r2SCAN gives Mn2VTi (P4/mmm, #123) a volume of the unit cell of 53.72 Å³ and a number of atoms in the cell of 4. r2SCAN+U predicts that Ag3CrF6 (R-3c) has a volume of the unit cell (hexagonal axes, Z = 6) of 870.6 Å³. r2SCAN gives Ga3Ir4TaCa2 (P-4m2, #115) a cell volume (Z = 1) of 186.2 Å³. r2SCAN gives Ir4GdSi (Cmmm, #65) a unit cell volume (24 atoms) of 400.8 Å³. r2SCAN gives V2Zr3Si3C (P6_3/mcm, #193) a unit-cell volume (18 atoms) of 270.4 Å³ and a volume per atom of 15.02 Å³. PBEsol predicts that Al4CuPtSc2 (Amm2, #38) has a unit-cell volume (16 atoms) of 264.7 Å³. r2SCAN predicts that Zr4GeSb7 (Pm, #6) has a unit-cell volume of 282.1 Å³, a number of formula units Z of 1 and a volume per atom of 23.51 Å³. MACE-MPA-0 (machine-learned potential) gives K2CdCl4 (C2/m) a conventional cell volume of 403.3 Å³, a number of formula units Z of 2 and a volume per atom of 28.81 Å³. SG4 gives PdCoBa2N (P4/mmm, #123) a unit cell volume of 109.6 Å³ and a number of formula units Z of 1. r2SCAN+U+rVV10 predicts that Co16MoO37Te7 (P1, #1) has a cell volume V of 744.8 Å³ and a number of atoms in the cell of 61. r2SCAN predicts that Pd2YNaAs2 (P6_3/mmc, #194) has a unit cell volume (12 atoms) of 247.6 Å³. MACE-MPA-0 (machine-learned potential) gives CrMo2VN4 (P3m1, #156) a conventional cell volume of 74.61 Å³ and a number of atoms in the cell of 8. rigid-ion Morse (force field) gives TiZrBa2O6 (Fm-3m, #225) a unit-cell volume of 548.4 Å³ and a number of formula units Z of 4. r2SCAN predicts that HfTiRh (P4/mmm) has a unit cell volume (Z = 2) of 101.5 Å³ and a volume per atom of 16.92 Å³. PBEsol predicts that InAg2Mg2 (R3m, #160) has a unit-cell volume (hexagonal axes, 15 atoms) of 283.4 Å³ and a volume per atom of 18.89 Å³. PBE predicts that Au2Lu (I4/mmm, #139) has a volume of the conventional unit cell (6 atoms) of 122.2 Å³. PBE+D3(BJ) gives titanium(IV) sulfide (P-3m1, #164) a volume of the unit cell of 53.72 Å³ and a number of formula units Z of 1. Stillinger-Weber (force field) gives Hg2SeTe (P3m1) a cell volume V of 123.3 Å³, a number of formula units Z of 1 and a volume per atom of 30.84 Å³. r2SCAN predicts that FePt12Zn3 (P4/mmm) has a cell volume V (16 atoms) of 235.8 Å³. PBE gives Ti2SeS (P-6m2, #187) a volume of the conventional unit cell of 64.07 Å³, a number of atoms in the cell of 4 and a volume per atom of 16.02 Å³. B3LYP predicts that AlLi2BTe4 (Pc, #7) has a unit cell volume (Z = 2) of 446.2 Å³ and a volume per atom of 27.89 Å³. PET-OMAD-S (machine-learned potential) gives rock-salt lutetium monosulfide a unit cell volume of 150.1 Å³, a number of atoms in the cell of 8 and a volume per atom of 18.76 Å³. HSE06 predicts that W2NbHfC4 (Pmm2, #25) has a unit cell volume of 87.00 Å³ and a number of formula units Z of 1. vdW-DF-cx predicts that AuAgCu2 (P4/mmm) has a unit cell volume (Z = 1) of 57.03 Å³ and a volume per atom of 14.26 Å³. r2SCAN gives TcSc3Ba4O12 (P4/mmm, #123) a volume of the unit cell (20 atoms) of 280.6 Å³. vdW-DF3-opt2 gives CaTiSiO5 (C2/c) a volume of the conventional unit cell of 368.6 Å³ and a number of formula units Z of 4. r2SCAN+rVV10 predicts that SnBiS2Cl (C2/m, #12) has a conventional cell volume of 531.0 Å³ and a number of formula units Z of 4. r2SCAN+rVV10 gives Sn2Pt2TeS (P2_1, #4) a unit-cell volume of 255.7 Å³ and a number of atoms in the cell of 12. r2SCAN gives PbZnCu2S4 (Pmn2_1, #31) a unit-cell volume of 330.4 Å³ and a number of atoms in the cell of 16. r2SCAN predicts that MnTa (Pm-3m, #221) has a volume of the conventional unit cell (2 atoms) of 28.24 Å³. PBE gives InGa2AlSe6 (R3) a conventional cell volume (hexagonal axes, 30 atoms) of 697.4 Å³. rev-vdW-DF2 predicts that MoSi (P213) has a conventional cell volume (Z = 4) of 115.9 Å³ and a volume per atom of 14.49 Å³.